| Formula | Space group | Functional | Largest Pockels coefficient [pm/V] | Largest n3r [pm/V] | Largest n3r over the permittivity along the field [pm/V] |
|---|---|---|---|---|---|
| BaCa(BO₃)F (barium calcium fluoroborate) | Cm | r²SCAN | 2.62 | 12.7 | 1.00 |
| La3AlS6 | Cmc21 | r2SCAN and r2SCAN+rVV10 | 1.49 | 20.0 | 1.57 |